First-principles data

We ran r²SCAN+D3(BJ) on Ti2Pt2S3Se5 (space group Pm) (+1.5% uniaxial strain along [001]) and found that its atomic volume is 21 Å³ per atom.
When ScZrCoZn (space group P4mm, tetragonal) (shear strain of +1.5% between the [001] and [100] directions) is calculated with DFT-LDA, the magnetization M is 0.0 μB/atom.
We ran r²SCAN+rVV10 with HSE06 band edges on the point defect Teᵢ in CdZn₂Te₃ (space group Cc, monoclinic) and found that its ε(+1/0) − E_v is 0.36 eV, its E_c − ε(+1/0) is 1.65 eV, its ε(0/−2) − E_v is 1.98 eV and its E_c − ε(0/−2) is 0.03 eV.
We ran r²SCAN+rVV10 on Li₃MgBiTe (space group R3m, rhombohedral) and found that its shear modulus of elasticity is 22 GPa and its modulus of elasticity in tension is 54 GPa.
We ran r2SCAN meta-GGA on Y₂IrGa₃ (space group Cm, monoclinic) and found that its K_0 is 97 GPa.
We ran r2SCAN meta-GGA on Sr2CaPdPt6B2 (space group R-3m) and found that its electric field gradient V_zz at Sr is -1.43 ×10²¹ V/m², its (V_xx − V_yy)/V_zz at the Sr site is 0.00, its size of the Sr NMR quadrupolar coupling C_Q is 10.6 MHz, its frequency of the uppermost Sr NQR line is 1.76 MHz, its electric field gradient V_zz at Ca is 3.61 ×10²¹ V/m² and its (V_xx − V_yy)/V_zz at the Ca site is 0.00.
We ran r2SCAN meta-GGA on BaMgIn (space group Pnma, orthorhombic) and found that its stiffness coefficient c44 is 20.7 GPa, its stiffness coefficient c55 is 11.8 GPa and its stiffness coefficient c66 is 12.0 GPa.
We ran HSE12 on the point defect Pb_Sn (next to 4 Si) in Sn₃Ge₃Si₂ (space group Pmm2, orthorhombic) (1-in-12 replacement) and found that its theoretical widest band gap in the vicinity of the Fermi level is 0.352 eV and its theoretical energy gap between occupied and unoccupied states is 0.352 eV.
We ran HSE06+BSE on CsTlZrF₆ (space group P312, trigonal) and found that its lowest direct exciton binding energy is 1.910 eV, its optical gap (lowest bright exciton) is 4.473 eV and its index of refraction at 589 nm (excitons included) is 1.626.
We ran BEEF-vdW on BaAgPb₆ (space group P4/mmm, tetragonal) and found that its density of states N(E) averaged over approximately E_F ± 0.2 eV is 0.438 states/eV per atom.
When CeCuS2 (space group P21/c) is calculated with r2SCAN meta-GGA, the energy above the convex hull is 8 meV/atom, the cohesive energy E_c is 5.08 eV atom⁻¹ and the density is 5.50 g/cc.
We ran r2SCAN meta-GGA on Fe₂VGe (space group Fm3̄m, cubic) and found that its optical reflectivity R at 450 nm is 60 %, its optical reflectivity R at 550 nm is 56 %, its optical reflectivity R at 633 nm is 54 % and its optical reflectivity R at 650 nm is 54 %.
We ran r²SCAN+rVV10 on the cubic C(100)/cubic InP(100) interface, lattice match 2 and found that its minimum interfacial distance is 1.81 Å.
When ThSn₂O₆ (space group C2/m, monoclinic) is calculated with r2SCAN meta-GGA, the energy above the convex hull is 80 meV/atom, the cohesive energy E_c is 5.84 eV atom⁻¹, the density is 7.21 g/cc and the energy of formation including the spin-orbit interaction is -2.559 eV atom⁻¹.
When SiH₃Cl (space group Cmc2₁, orthorhombic) (pressure: 4 GPa) is calculated with r²SCAN+rVV10, the atomic volume is 12 Å³ per atom.
We ran HSE06 hybrid DFT on Cs₂RbTlPd₂S₄ (space group Cm, monoclinic) and found that its theoretical bandgap energy is 2.2 eV.
We ran r2SCAN meta-GGA on Ti₂MoGe (space group P4/mmm, tetragonal) and found that its DOS(E_F) is 0.41 per eV per atom.
When PtIrTe3 (space group R-3m) is calculated with Eliashberg theory (on r²SCAN's linear response, with PBEsol's spin-orbit correction), the electron–phonon coupling constant times mean square phonon energy is 96.8 meV² and the ω_log (r2SCAN, with any SOC correction) is 10.0 meV.
We ran r2SCAN meta-GGA on LaNi5In (space group P63/mmc) and found that its DOS(E_F) is 0.80 per eV per atom.
When MgRuZn₃ (space group P2/m, monoclinic) is calculated with r2SCAN meta-GGA, the theoretical bandgap energy is 0.0 eV.
When PdPtAuZn (space group F4̄3m, cubic) is calculated with r2SCAN meta-GGA, the E_form is -0.3 eV atom⁻¹.
When BaBiAuTe3 (space group P21/m) is calculated with r²SCAN+rVV10, the effective mass of holes in the b direction is 0.28 m_0, the effective hole mass along a direction 2° from the a axis is 5.4 m_0 and the hole effective mass at 2° from the normal to the ab plane is 26 m_0.
When Nb5Al (space group Cmmm) is calculated with r2SCAN meta-GGA, the E_form is -0.1 eV atom⁻¹.
We ran r²SCAN+rVV10 with HSE06 band edges on the point defect V_Cs in Cs₅Nb₂S₄Cl₉ (space group Immm, orthorhombic) (on the 2a site, fractional coordinates 0, 0, 0) (remark: further charges may be stable) and found that its emission linewidth at room temperature for electron capture by the 0 charge state is 0.41 eV.